Simulation summary

Compound; Symmetry; Case; Method; Result
Hf₂SnF₁₁; Ibam; 119Sn Mössbauer parameters; r2SCAN meta-GGA; "isomer shift at Sn nuclei (CaSnO₃ or SnO₂ standard) 2.31 mm/s; quadrupolar splitting for Sn -0.31 mm/s; Vzz at the Sn nucleus 3.72 ×10²¹ V/m²; Sn-site field-gradient asymmetry parameter 0.16"
BaSn₃I₈; R3̄m; 119Sn Mössbauer parameters; r²SCAN+rVV10; "isomer shift at Sn nuclei (CaSnO₃ or SnO₂ standard) 4.06 mm/s; quadrupolar splitting for Sn -0.16 mm/s; Vzz at the Sn nucleus 1.88 ×10²¹ V/m²; Sn-site field-gradient asymmetry parameter 0.38"
Y₃Ni₈Sn; R3m; 119Sn Mössbauer parameters; r2SCAN meta-GGA; "isomer shift at Sn nuclei (CaSnO₃ or SnO₂ standard) 1.78 mm/s; quadrupolar splitting for Sn -0.05 mm/s; Vzz at the Sn nucleus 0.66 ×10²¹ V/m²; Sn-site field-gradient asymmetry parameter 0.00"
FrSnBr₃; Pm3̄m; 119Sn Mössbauer parameters; r²SCAN+rVV10; "isomer shift at Sn nuclei (CaSnO₃ or SnO₂ standard) 4.00 mm/s; quadrupolar splitting for Sn 0.00 mm/s"
BaPt₅Sn₂; Immm; 119Sn Mössbauer parameters; r2SCAN meta-GGA; "isomer shift at Sn nuclei (CaSnO₃ or SnO₂ standard) 1.58 mm/s; quadrupolar splitting for Sn -1.10 mm/s; Vzz at the Sn nucleus 13.2 ×10²¹ V/m²; Sn-site field-gradient asymmetry parameter 0.17"
NaAgSnCl4; Imma; 119Sn Mössbauer spectrum; r²SCAN+rVV10; "isomer shift at Sn nuclei (CaSnO₃ or SnO₂ standard) 4.39 mm/s; quadrupolar splitting for Sn 0.33 mm/s; Vzz at the Sn nucleus -3.69 ×10²¹ V/m²; Sn-site field-gradient asymmetry parameter 0.69"
SrRh3Sn2; P6/mmm; 119Sn Mössbauer spectrum; r2SCAN meta-GGA; "isomer shift at Sn nuclei (CaSnO₃ or SnO₂ standard) 1.65 mm/s; quadrupolar splitting for Sn 1.23 mm/s; Vzz at the Sn nucleus -14.9 ×10²¹ V/m²; Sn-site field-gradient asymmetry parameter 0.00"
InGa9Sn2; P4/mmm; 119Sn Mössbauer spectrum; r2SCAN meta-GGA; "isomer shift at Sn nuclei (CaSnO₃ or SnO₂ standard) 2.64 mm/s; quadrupolar splitting for Sn -0.11 mm/s; Vzz at the Sn nucleus 1.31 ×10²¹ V/m²; Sn-site field-gradient asymmetry parameter 0.00"
CoIn₆Sn₂; P6̄2m; 119Sn Mössbauer parameters; r2SCAN meta-GGA; "isomer shift at Sn nuclei (CaSnO₃ or SnO₂ standard) 2.39 mm/s; quadrupolar splitting for Sn -0.63 mm/s; Vzz at the Sn nucleus 7.64 ×10²¹ V/m²; Sn-site field-gradient asymmetry parameter 0.00"
PdSnS3; C2/m; 119Sn Mössbauer spectrum; r²SCAN+rVV10; "isomer shift at Sn nuclei (CaSnO₃ or SnO₂ standard) 1.44 mm/s; quadrupolar splitting for Sn 0.10 mm/s; Vzz at the Sn nucleus -1.08 ×10²¹ V/m²; Sn-site field-gradient asymmetry parameter 0.95"
ordered Rb₂Sn₀.₅Si₀.₅Te₃; P1; 119Sn Mössbauer parameters; r²SCAN+rVV10; "isomer shift at Sn nuclei (CaSnO₃ or SnO₂ standard) 1.74 mm/s; quadrupolar splitting for Sn 0.95 mm/s; Vzz at the Sn nucleus -10.1 ×10²¹ V/m²; Sn-site field-gradient asymmetry parameter 0.94"
Sc₅Rh₆Sn; Immm; 119Sn Mössbauer parameters; r2SCAN meta-GGA; "isomer shift at Sn nuclei (CaSnO₃ or SnO₂ standard) 1.34 mm/s; quadrupolar splitting for Sn -0.14 mm/s; Vzz at the Sn nucleus 1.72 ×10²¹ V/m²; Sn-site field-gradient asymmetry parameter 0.01"
Sr₂Pd₅Sn₄; Fmmm; 119Sn Mössbauer parameters; r2SCAN meta-GGA; "isomer shift at Sn nuclei (CaSnO₃ or SnO₂ standard) 1.85 mm/s; quadrupolar splitting for Sn 1.38 mm/s; Vzz at the Sn nucleus -15.7 ×10²¹ V/m²; Sn-site field-gradient asymmetry parameter 0.63"
FrSnS₃; P1̄; 119Sn Mössbauer parameters; r²SCAN+rVV10; "isomer shift at Sn nuclei (CaSnO₃ or SnO₂ standard) 1.22 mm/s; quadrupolar splitting for Sn 0.54 mm/s; Vzz at the Sn nucleus -6.44 ×10²¹ V/m²; Sn-site field-gradient asymmetry parameter 0.16"
Sc6SnSe5; C2/m; 119Sn Mössbauer spectrum; r2SCAN meta-GGA; "isomer shift at Sn nuclei (CaSnO₃ or SnO₂ standard) 1.90 mm/s; quadrupolar splitting for Sn 0.03 mm/s"
CsNa2Sn2Cl7; Imm2; 119Sn Mössbauer spectrum; r²SCAN+rVV10; "isomer shift at Sn nuclei (CaSnO₃ or SnO₂ standard) 4.08 mm/s; quadrupolar splitting for Sn 0.48 mm/s; Vzz at the Sn nucleus -5.83 ×10²¹ V/m²; Sn-site field-gradient asymmetry parameter 0.01"
NbSn2; P6222; 119Sn Mössbauer spectrum; r2SCAN meta-GGA; "isomer shift at Sn nuclei (CaSnO₃ or SnO₂ standard) 1.87 mm/s; quadrupolar splitting for Sn 0.99 mm/s; Vzz at the Sn nucleus -11.1 ×10²¹ V/m²; Sn-site field-gradient asymmetry parameter 0.69"
Mg₆Sn₂N; Fm3̄m; 119Sn Mössbauer parameters; r2SCAN meta-GGA; "isomer shift at Sn nuclei (CaSnO₃ or SnO₂ standard) 1.94 mm/s; quadrupolar splitting for Sn 0.00 mm/s"
CaY₂SnO₆; R3; 119Sn Mössbauer parameters; r2SCAN meta-GGA; "isomer shift at Sn nuclei (CaSnO₃ or SnO₂ standard) 0.17 mm/s; quadrupolar splitting for Sn -0.10 mm/s; Vzz at the Sn nucleus 1.19 ×10²¹ V/m²; Sn-site field-gradient asymmetry parameter 0.00"
CaSn; I4/mmm; 119Sn Mössbauer parameters; r2SCAN meta-GGA; "isomer shift at Sn nuclei (CaSnO₃ or SnO₂ standard) 2.10 mm/s; quadrupolar splitting for Sn 1.49 mm/s; Vzz at the Sn nucleus -17.7 ×10²¹ V/m²; Sn-site field-gradient asymmetry parameter 0.31"
Sn₂WF₈; C2/m; 119Sn Mössbauer parameters; r²SCAN+rVV10; "isomer shift at Sn nuclei (CaSnO₃ or SnO₂ standard) 3.78 mm/s; quadrupolar splitting for Sn 1.91 mm/s; Vzz at the Sn nucleus -23.0 ×10²¹ V/m²; Sn-site field-gradient asymmetry parameter 0.11"
La₂In₃Sn; Pmm2; 119Sn Mössbauer parameters; r2SCAN meta-GGA; "isomer shift at Sn nuclei (CaSnO₃ or SnO₂ standard) 1.76 mm/s; quadrupolar splitting for Sn 0.95 mm/s; Vzz at the Sn nucleus -11.5 ×10²¹ V/m²; Sn-site field-gradient asymmetry parameter 0.14"
Sc₆RhSn₂; P6̄2m; 119Sn Mössbauer parameters; r2SCAN meta-GGA; "isomer shift at Sn nuclei (CaSnO₃ or SnO₂ standard) 1.81 mm/s; quadrupolar splitting for Sn -1.37 mm/s; Vzz at the Sn nucleus 16.5 ×10²¹ V/m²; Sn-site field-gradient asymmetry parameter 0.00"
Cs₂SnTe₃O₁₂; R3̄m; 119Sn Mössbauer parameters; r2SCAN meta-GGA; "isomer shift at Sn nuclei (CaSnO₃ or SnO₂ standard) -0.08 mm/s; quadrupolar splitting for Sn 0.22 mm/s; Vzz at the Sn nucleus -2.67 ×10²¹ V/m²; Sn-site field-gradient asymmetry parameter 0.00"
Mg₈Ga₂Sn; C2/m; 119Sn Mössbauer parameters; r2SCAN meta-GGA; "isomer shift at Sn nuclei (CaSnO₃ or SnO₂ standard) 2.00 mm/s; quadrupolar splitting for Sn -0.43 mm/s; Vzz at the Sn nucleus 5.04 ×10²¹ V/m²; Sn-site field-gradient asymmetry parameter 0.33"
La6SnGe; P4/mmm; 119Sn Mössbauer spectrum; r2SCAN meta-GGA; "isomer shift at Sn nuclei (CaSnO₃ or SnO₂ standard) 1.78 mm/s; quadrupolar splitting for Sn -0.08 mm/s; Vzz at the Sn nucleus 0.97 ×10²¹ V/m²; Sn-site field-gradient asymmetry parameter 0.00"
Pt6Sn2B; C2/m; 119Sn Mössbauer spectrum; r2SCAN meta-GGA; "isomer shift at Sn nuclei (CaSnO₃ or SnO₂ standard) 1.65 mm/s; quadrupolar splitting for Sn -0.46 mm/s; Vzz at the Sn nucleus 5.15 ×10²¹ V/m²; Sn-site field-gradient asymmetry parameter 0.72"
V₃Cr₃Sn₂; R32; 119Sn Mössbauer parameters; r2SCAN meta-GGA; "isomer shift at Sn nuclei (CaSnO₃ or SnO₂ standard) 1.45 mm/s; quadrupolar splitting for Sn -0.31 mm/s; Vzz at the Sn nucleus 3.73 ×10²¹ V/m²; Sn-site field-gradient asymmetry parameter 0.17"
Pd3Pt3Sn2; Pmmm; 119Sn Mössbauer spectrum; r2SCAN meta-GGA; "isomer shift at Sn nuclei (CaSnO₃ or SnO₂ standard) 1.57 mm/s; quadrupolar splitting for Sn -0.03 mm/s; Vzz at the Sn nucleus 0.34 ×10²¹ V/m²; Sn-site field-gradient asymmetry parameter 0.03"
Ca₂GaSn₄; I4/mmm; 119Sn Mössbauer parameters; r2SCAN meta-GGA; "isomer shift at Sn nuclei (CaSnO₃ or SnO₂ standard) 2.31 mm/s; quadrupolar splitting for Sn 1.24 mm/s; Vzz at the Sn nucleus 12.9 ×10²¹ V/m²; Sn-site field-gradient asymmetry parameter 1"
HgSnI₂; R3m; 119Sn Mössbauer parameters; r²SCAN+rVV10; "isomer shift at Sn nuclei (CaSnO₃ or SnO₂ standard) 4.03 mm/s; quadrupolar splitting for Sn -0.05 mm/s; Vzz at the Sn nucleus 0.59 ×10²¹ V/m²; Sn-site field-gradient asymmetry parameter 0.00"
Ba₄YSn₃O₁₂; Im3̄m; 119Sn Mössbauer parameters; r2SCAN meta-GGA; "isomer shift at Sn nuclei (CaSnO₃ or SnO₂ standard) 0.12 mm/s; quadrupolar splitting for Sn 1.15 mm/s; Vzz at the Sn nucleus -13.9 ×10²¹ V/m²; Sn-site field-gradient asymmetry parameter 0.00"